Computed values

[r2SCAN] Ga4Au3CuLa2 (P-4m2): mean Bader charge (La) = 1.63 e, mean Bader charge (Cu) = -0.31 e, mean Bader charge (Au) = -1.26 e, mean Bader charge (Ga) = 0.21 e
[r2SCAN] SnFeY4 (P-1): mean Bader charge (Y) = 1.16 e, mean Bader charge (Fe) = -2.28 e, mean Bader charge (Sn) = -2.34 e
[r2SCAN] Al8Sc3La (P3m1): mean Bader charge (La) = 0.98 e, mean Bader charge (Sc) = 1.37 e, mean Bader charge (Al) = -0.64 e
[r2SCAN] Ni12Ca2As7 (P-6): mean Bader charge (Ca) = 1.37 e, mean Bader charge (Ni) = 0.06 e, mean Bader charge (As) = -0.49 e
[r2SCAN+rVV10] RbMgAcCl6 (P-31c): mean Bader charge (Rb) = 0.88 e, mean Bader charge (Mg) = 1.74 e, mean Bader charge (Ac) = 2.27 e, mean Bader charge (Cl) = -0.82 e
[r2SCAN] AlZn6AgBa2 (C2/m): mean Bader charge (Ba) = 1.21 e, mean Bader charge (Ag) = -0.68 e, mean Bader charge (Zn) = -0.41 e, mean Bader charge (Al) = 0.72 e
[r2SCAN] Rb2Zn5As4 (Cmcm): mean Bader charge (Rb) = 0.76 e, mean Bader charge (Zn) = 0.54 e, mean Bader charge (As) = -1.05 e
[r2SCAN] Sn3Rh4ScLa2 (P-4m2): mean Bader charge (La) = 1.56 e, mean Bader charge (Sc) = 1.47 e, mean Bader charge (Rh) = -1.16 e, mean Bader charge (Sn) = 0.02 e
[r2SCAN] AlGa4Zn (C2/c): mean Bader charge (Zn) = 0.02 e, mean Bader charge (Ga) = -0.24 e, mean Bader charge (Al) = 0.93 e
[r2SCAN] GaCrTaC (P63mc): mean Bader charge (Ta) = 1.28 e, mean Bader charge (Cr) = 1.07 e, mean Bader charge (Ga) = -0.56 e, mean Bader charge (C) = -1.78 e
[r2SCAN+U] MnInPuCl6 (P-31c): mean Bader charge (Mn) = 1.46 e, mean Bader charge (In) = 0.85 e, mean Bader charge (Pu) = 2.07 e, mean Bader charge (Cl) = -0.73 e
[r2SCAN] SrAuZnGa2 (I-4m2): mean Bader charge (Sr) = 1.40 e, mean Bader charge (Au) = -1.04 e, mean Bader charge (Zn) = -0.06 e, mean Bader charge (Ga) = -0.15 e
[r2SCAN] Sr2Hf7O16 (R-3): mean Bader charge (Sr) = 1.62 e, mean Bader charge (Hf) = 2.72 e, mean Bader charge (O) = -1.39 e
[r2SCAN+rVV10] Hg3Rb2Br8 (C2/m): mean Bader charge (Rb) = 0.86 e, mean Bader charge (Hg) = 0.72 e, mean Bader charge (Br) = -0.48 e
[r2SCAN+rVV10] La5GaSe8 (I-4): mean Bader charge (La) = 1.82 e, mean Bader charge (Ga) = 0.54 e, mean Bader charge (Se) = -1.21 e
[r2SCAN+rVV10] K2CrNp2S6 (C2/m): mean Bader charge (K) = 0.82 e, mean Bader charge (Cr) = 1.42 e, mean Bader charge (Np) = 1.95 e, mean Bader charge (S) = -1.16 e
[r2SCAN] GaSr2Ge (Amm2): mean Bader charge (Sr) = 1.32 e, mean Bader charge (Ga) = -1.07 e, mean Bader charge (Ge) = -1.56 e
[r2SCAN+rVV10] Cs2Rb3Cl5 (C2/m): mean Bader charge (Cs) = 0.86 e, mean Bader charge (Rb) = 0.85 e, mean Bader charge (Cl) = -0.85 e
[r2SCAN] Pa2Ce2O7 (Fd-3m): mean Bader charge (Ce) = 2.15 e, mean Bader charge (Pa) = 2.50 e, mean Bader charge (O) = -1.33 e
[r2SCAN] MnFeCoAl (F-43m): mean Bader charge (Mn) = 0.40 e, mean Bader charge (Fe) = -1.08 e, mean Bader charge (Co) = -1.07 e, mean Bader charge (Al) = 1.75 e
[r2SCAN] Ga9La12Ge11 (Amm2): mean Bader charge (La) = 1.38 e, mean Bader charge (Ga) = -0.59 e, mean Bader charge (Ge) = -1.02 e
[r2SCAN+rVV10] C11H17F3N2O2 (P-1): mean Bader charge (C) = 0.47 e, mean Bader charge (H) = 0.10 e, mean Bader charge (O) = -1.22 e, mean Bader charge (N) = -1.21 e, mean Bader charge (F) = -0.68 e
[r2SCAN] Al5Zr3 (I4/mmm): mean Bader charge (Zr) = 0.76 e, mean Bader charge (Al) = -0.46 e
[r2SCAN] BaAg2In2 (Pnma): mean Bader charge (Ba) = 1.27 e, mean Bader charge (Ag) = -0.63 e, mean Bader charge (In) = -0.01 e